Calculated properties

When tetragonal SO₃ (space group P4̄2₁c) is calculated with HSE06+BSE, the binding energy of the lowest direct exciton is 2.364 eV, the energy of the lowest bright exciton is 6.175 eV and the refractive index at 589 nm with excitons is 1.687.